Task: estimate the MACE-MPA-0 (machine-learned potential) result for Cd2MgOS3Zn (Pm).
Answer: unit cell volume 168.9 Å³, number of atoms in the cell 8 and volume per atom 21.11 Å³

Q: What does r2SCAN meta-GGA give for O9Re2Zn2 (C2/m)?
A: The unit cell volume is 815.9 Å³ and the number of formula units Z is 4.

Q: What does r2SCAN0 give for AgGa2NaTe4 (I-4)?
A: The unit cell volume (16 atoms) is 510.9 Å³.

Q: What does GAM give for Y4Cu3AgSn2 (Cm) (remark: doubtful: it relaxed to a cell whose proportions differ from the given one's by over 8%)?
A: The unit cell volume is 452.4 Å³ and the number of formula units Z is 2.

Task: estimate the MACE-MPA-0 (machine-learned potential) result for In2SSe (Pmn2_1).
Answer: unit cell volume 216.3 Å³, number of formula units Z 2 and volume per atom 27.04 Å³

Q: What does PET-MAD-S 1.6 (machine-learned potential) give for CaCu4Sb2 (P42/mnm)?
A: The unit cell volume (14 atoms) is 253.0 Å³.

Task: estimate the DFT-LDA result for CdCsF6Li (P312).
Answer: unit cell volume 147.7 Å³ and number of atoms in the cell 9

Task: estimate the HSE06 hybrid DFT result for Cs2O3Pb2 (Pnna).
Answer: unit cell volume 775.0 Å³ and number of formula units Z 4

Q: What does r2SCAN meta-GGA give for CHf2N4Zr3 (R-3m)?
A: The unit cell volume (hexagonal axes, 30 atoms) is 361.0 Å³ and the volume per atom is 12.03 Å³.

Task: estimate the DFT (PBE) result for K3NbO8 (I-42m).
Answer: unit cell volume (Z = 2) 382.3 Å³

Q: What does PET-MAD-S 1.6 (machine-learned potential) give for Al2C4Ti3V3 (P-3m1)?
A: The unit cell volume (Z = 1) is 141.4 Å³ and the volume per atom is 11.79 Å³.

Q: What does HSE06 hybrid DFT give for O6Sc2Sr3 (Cmce)?
A: The unit cell volume (44 atoms) is 660.0 Å³ and the volume per atom is 15.00 Å³.

Task: estimate the PET-OMAD-S (machine-learned potential) result for Al2GaIn3Sb6 (P3m1).
Answer: unit cell volume (Z = 1) 380.3 Å³

Task: estimate the HSE06 hybrid DFT result for ZrNbMoN3 (P6322).
Answer: unit cell volume 129.6 Å³, number of atoms in the cell 12 and volume per atom 10.80 Å³

Task: estimate the DFT (PBEsol) result for ILaO (P4/nmm).
Answer: unit cell volume (Z = 2) 155.5 Å³

Task: estimate the r2SCANh result for Cu3PS4 (Pmn2_1).
Answer: unit cell volume (Z = 2) 275.4 Å³

Q: What does r2SCAN+D4 give for F2Hg3O2 (P-1)?
A: The unit cell volume (Z = 1) is 117.7 Å³.

Q: What does r2SCAN meta-GGA give for GePd2Si (P2_1)?
A: The unit cell volume is 124.8 Å³ and the number of atoms in the cell is 8.

Q: What does r2SCAN meta-GGA give for CsNbO3 (R3m)?
A: The unit cell volume (hexagonal axes) is 230.8 Å³ and the number of atoms in the cell is 15.

Q: What does HSE06 hybrid DFT give for MoO4Zr (I4_1/amd)?
A: The unit cell volume is 248.0 Å³ and the number of atoms in the cell is 24.

Q: What does MACE-MPA-0 (machine-learned potential) give for NbRe2Ta (C2/m)?
A: The unit cell volume is 130.3 Å³ and the number of formula units Z is 2.

Q: What does DFT (PBE) give for ScBiGa2O6 (R3)?
A: The unit cell volume (hexagonal axes, Z = 3) is 355.3 Å³.

Q: What does r2SCAN meta-GGA give for AlCFe2Y (Cmcm)?
A: The unit cell volume (Z = 4) is 287.0 Å³ and the volume per atom is 14.35 Å³.

Task: estimate the r2SCAN+rVV10 result for RbNa2In(PO4)2 (P-3).
Answer: unit cell volume (Z = 1) 181.7 Å³ and volume per atom 12.98 Å³

Task: estimate the r2SCAN meta-GGA result for PbSc2SeTe3 (Pnma).
Answer: unit cell volume 830.2 Å³ and number of formula units Z 4

Q: What does DFT (PBEsol) give for FH2Y (P6/mmm)?
A: The unit cell volume (Z = 1) is 54.46 Å³ and the volume per atom is 13.61 Å³.

Task: estimate the DFT (PBE) result for rock-salt SnAs (Fm-3m).
Answer: unit cell volume (8 atoms) 198.7 Å³ and volume per atom 24.84 Å³

Task: estimate the PBE+U result for Fe2GeNi3O8 (P6_3mc).
Answer: unit cell volume (28 atoms) 294.3 Å³

Task: estimate the r2SCAN meta-GGA result for MgNi2O4 (Cmcm).
Answer: unit cell volume 246.4 Å³, number of atoms in the cell 28 and volume per atom 8.800 Å³

Task: estimate the r2SCAN meta-GGA result for HgPRb2 (R-3m).
Answer: unit cell volume (hexagonal axes) 870.0 Å³ and number of atoms in the cell 24

Task: estimate the r2SCAN meta-GGA result for Ba2LiN4Os (P2_1/m).
Answer: unit cell volume (16 atoms) 275.2 Å³

Task: estimate the DFT (PBEsol) result for Co2N (P-31m).
Answer: unit cell volume (Z = 3) 78.51 Å³ and volume per atom 8.723 Å³